{"formula": "MnPd5Cd4", "sg": "No. 123", "xc": "r2SCAN", "volume of the conventional unit cell [Å³]": 165.0, "number of formula units Z": 1}
{"formula": "zinc-blende aluminum phosphide", "sg": "No. 216", "xc": "PBE", "volume of the conventional unit cell [Å³]": 167.4, "number of atoms in the cell": 8}
{"formula": "Li2Cu3", "sg": "No. 139", "xc": "r2SCAN", "volume of the conventional unit cell [Å³]": 122.8, "number of formula units Z": 2}
{"formula": "TaW4Ti3", "sg": "No. 65", "xc": "EAM (force field)", "volume of the conventional unit cell (16 atoms) [Å³]": 268.2, "volume per atom [Å³]": 16.76}
{"formula": "ordered K0.5Na0.5GaO2", "sg": "No. 17", "xc": "HSE06", "volume of the conventional unit cell (16 atoms) [Å³]": 227.5}
{"formula": "Ba2Ag2ZrSe4S", "sg": "No. 8", "xc": "HSE06", "volume of the conventional unit cell (20 atoms) [Å³]": 529.2}
{"formula": "Pt13In9", "sg": "No. 12", "xc": "r2SCAN", "volume of the conventional unit cell [Å³]": 778.4, "number of formula units Z": 2}
{"formula": "mercury(II) molybdate (HgMoO4)", "sg": "No. 15", "xc": "r2SCAN", "volume of the conventional unit cell (24 atoms) [Å³]": 330.7}
{"formula": "HgBe3S2Te2", "sg": "No. 160", "xc": "HSE06", "volume of the conventional unit cell (hexagonal axes, 24 atoms) [Å³]": 536.5, "volume per atom [Å³]": 22.36}
{"formula": "Pt2Ag2Au3", "sg": "No. 12", "xc": "r2SCAN", "volume of the conventional unit cell (Z = 2) [Å³]": 234.2}
{"formula": "ScPtAg", "sg": "No. 129", "xc": "r2SCAN", "volume of the conventional unit cell (Z = 2) [Å³]": 107.9}
{"formula": "Ge2SiO6", "sg": "No. 62", "xc": "r²SCAN+rVV10", "volume of the conventional unit cell [Å³]": 340.2, "number of atoms in the cell": 36}
{"formula": "silver aluminum sulfide (AgAlS2)", "sg": "No. 156", "xc": "r2SCAN", "volume of the conventional unit cell [Å³]": 73.40, "number of formula units Z": 1, "volume per atom [Å³]": 18.35}
{"formula": "aluminum oxyhydroxide (AlO(OH))", "sg": "No. 31", "xc": "revPBE+D3", "volume of the conventional unit cell (Z = 2) [Å³]": 56.80, "volume per atom [Å³]": 7.100}
{"formula": "Ba5PtTlGe", "sg": "No. 69", "xc": "PBE", "volume of the conventional unit cell [Å³]": 2544, "number of atoms in the cell": 64}
{"formula": "Ba4SrAu2O8", "sg": "No. 139", "xc": "r2SCAN", "volume of the conventional unit cell [Å³]": 511.8, "number of formula units Z": 2}
{"formula": "HoReB4", "sg": "No. 55", "xc": "r2SCAN", "volume of the conventional unit cell [Å³]": 245.8, "number of formula units Z": 4}
{"formula": "SrCaGa", "sg": "P4/nmm", "xc": "r2SCAN", "volume of the conventional unit cell (Z = 2) [Å³]": 202.8, "volume per atom [Å³]": 33.80}
{"formula": "TiNi14Si", "sg": "No. 12", "xc": "r2SCAN", "volume of the conventional unit cell [Å³]": 1030, "number of atoms in the cell": 96, "volume per atom [Å³]": 10.73}
{"formula": "Rb2CuTaTe4", "sg": "No. 70", "xc": "r2SCAN", "volume of the conventional unit cell (Z = 8) [Å³]": 2417}
{"formula": "SnIn4Te7", "sg": "No. 164", "xc": "rev-vdW-DF2", "remark": "doubtful: two programs disagree under rev-vdW-DF2", "volume of the conventional unit cell [Å³]": 375.6, "number of formula units Z": 1}
{"formula": "strontium orthovanadate (Sr3V2O8)", "sg": "No. 166", "xc": "r²SCAN+rVV10", "volume of the conventional unit cell (hexagonal axes) [Å³]": 540.1, "number of atoms in the cell": 39, "volume per atom [Å³]": 13.85}
{"formula": "MgCd5S4TeSe", "sg": "No. 8", "xc": "HSE06", "volume of the conventional unit cell (Z = 2) [Å³]": 650.9}
{"formula": "TaCuPt6", "sg": "No. 123", "xc": "r2SCAN", "volume of the conventional unit cell (8 atoms) [Å³]": 120.4, "volume per atom [Å³]": 15.05}
{"formula": "Au2GeTe3", "sg": "No. 44", "xc": "r2SCAN", "volume of the conventional unit cell (12 atoms) [Å³]": 366.0}
{"formula": "KBaSb", "sg": "No. 194", "xc": "vdW-DF-C09", "volume of the conventional unit cell [Å³]": 223.9, "number of atoms in the cell": 6}
{"formula": "Bi4NiCoO8", "sg": "P4cc", "xc": "r²SCAN+U", "volume of the conventional unit cell [Å³]": 424.2, "number of formula units Z": 2}
{"formula": "Sc3Pd2AuSiSb2", "sg": "Imm2", "xc": "PBEsol", "volume of the conventional unit cell [Å³]": 364.5, "number of formula units Z": 2, "volume per atom [Å³]": 20.25}
{"formula": "CaLaPtCu", "sg": "No. 38", "xc": "PBEsol", "volume of the conventional unit cell (8 atoms) [Å³]": 187.3}
{"formula": "ordered Zn0.25Cd0.5Hg0.25S", "sg": "No. 111", "xc": "HSE06", "volume of the conventional unit cell [Å³]": 192.8, "number of atoms in the cell": 8}
{"formula": "Li4CuCl5", "sg": "R3m", "xc": "HSE06", "volume of the conventional unit cell (hexagonal axes, 30 atoms) [Å³]": 613.7}
{"formula": "lithium peroxide (LiO)", "sg": "No. 225", "xc": "PBEsol", "volume of the conventional unit cell [Å³]": 64.09, "number of atoms in the cell": 8}